Computed values

r2SCAN+rVV10 predicts that BaZrTe3 (Pnma, #62) has a density of 6.06 g/cm³, an energy above competing phases of -2 meV/atom and a cohesive energy of 4.63 eV/atom. r2SCAN predicts that ScHfSi (Amm2) has a density of 6.94 g/cm³, an energy above competing phases of 186 meV/atom, a cohesive energy of 5.59 eV/atom and a states at Fermi level of 0.86 per eV per atom. r2SCAN+rVV10 gives In4AsP3 (Amm2, #38) a density of 4.98 g/cm³, an energy above competing phases of 4 meV/atom and a cohesive energy of 3.39 eV/atom. r2SCAN gives Ti3Mn2Cd (P4/mmm, #123) a density of 6.76 g/cm³, an energy above competing phases of 13 meV/atom, a cohesive energy of 3.69 eV/atom and a states at Fermi level of 0.47 per eV per atom. r2SCAN gives In5AlP4As2 (P3m1, #156) a density of 4.710 g/cm³, a mean distance to the nearest neighbour of 2.528 Å, a lattice constant a of 4.170 Å, a lattice constant c of 20.48 Å and a mean distance from the As site to its 4 nearest neighbours of 2.604 Å. r2SCAN gives Ca5Se4S (Immm, #71) a density of 3.57 g/cm³, an energy above competing phases of 6 meV/atom and a cohesive energy of 4.69 eV/atom. r2SCAN gives Hf2ZrCN2 (Immm, #71) a density of 11.20 g/cm³, a cohesive energy of 7.62 eV/atom and a states at Fermi level of 0.266 per eV per atom. r2SCAN+rVV10 predicts that ScAsTe (Pnma, #62) has a density of 6.16 g/cm³, an energy above competing phases of 22 meV/atom and a cohesive energy of 4.38 eV/atom. r2SCAN+rVV10 predicts that HgTh6Te5 (P4/mmm, #123) has a density of 10.91 g/cm³, an energy above competing phases of 36 meV/atom, a cohesive energy of 5.36 eV/atom and a states at Fermi level of 0.60 per eV per atom. r2SCAN gives CaTi2Sb2O (P4/mmm, #123) (remark: elastically unstable) a density of 5.15 g/cm³. r2SCAN gives CaY2O4 (Fd-3m, #227) a density of 4.23 g/cm³, an energy above competing phases of 57 meV/atom and a cohesive energy of 6.73 eV/atom. r2SCAN predicts that Sr2MgTeO6 (C2/m) has a density of 5.65 g/cm³. r2SCAN predicts that PbBiO(AsO4) (P-1, #2) has a density of 7.34 g/cm³, an energy above competing phases of -6 meV/atom and a cohesive energy of 4.17 eV/atom. r2SCAN gives melt-quenched amorphous FeCoB (atomic ratio Fe:Co:B = 43:32:25) (remark: a learned potential made the glass) a density of 7.66 g/cm³. r2SCAN+rVV10 gives glassy Ge21.9Zr7.2Ta3.6O67.3 (remark: a learned potential made the glass) a density of 4.532 g/cm³, a Young's modulus of 64.682 GPa, a mean coordination of the cations of 4.640, a mean bond length of 1.869 Å and a formation energy of -2.281 eV/atom. r2SCAN gives BaGeO2(SO4) (P2_1, #4) a density of 4.49 g/cm³, an energy above competing phases of 69 meV/atom and a cohesive energy of 5.05 eV/atom. r2SCAN predicts that LaMg2TaO6 (P4_2/n, #86) has a density of 6.57 g/cm³, an energy above competing phases of 39 meV/atom and a cohesive energy of 6.49 eV/atom. r2SCAN predicts that NaLa12Sn2VO24 (R3, #146) has a density of 5.71 g/cm³, an energy above competing phases of 112 meV/atom and a cohesive energy of 6.42 eV/atom. r2SCAN gives holmium trihydroxide (Ho(OH)3) (P6_3/m, #176) a density of 6.08 g/cm³ and an energy above competing phases of -12 meV/atom. In experiments on Ho(OH)3 (P63/m), the density is 6.02 g/cm³. r2SCAN+rVV10 predicts that chalcopyrite copper indium selenide (I-42d, #122) has a density of 5.76 g/cm³, an energy above competing phases of -33 meV/atom and a cohesive energy of 3.57 eV/atom. Experimentally, it has a density of 5.77 g/cm³ (chalcopyrite) and a cohesive energy of 3.239 eV per atom (heat of atomization). r2SCAN+rVV10 gives glassy Ta21.2Ge1.5Te7.2O70.2 (remark: a learned potential made the glass) a density of 6.86 g/cm³. r2SCAN predicts that Mn8Si (R-3, #148) has a density of 6.09 g/cm³, an energy above competing phases of 72 meV/atom, a cohesive energy of 3.44 eV/atom and a states at Fermi level of 0.47 per eV per atom. r2SCAN+rVV10 predicts that monazite-type bismuth orthophosphate has a density of 6.89 g/cm³, an energy above competing phases of -104 meV/atom and a cohesive energy of 5.07 eV/atom. As measured, BiPO4 (P21/m) has a density of 6.323 g/cm³. HSE06 gives Ag2InSbSe4 (Aem2, #39) a density of 5.524 g/cm³, a mean distance to the nearest neighbour of 2.605 Å, a lattice constant a of 8.286 Å, a lattice constant b of 8.348 Å and a lattice constant c of 13.35 Å.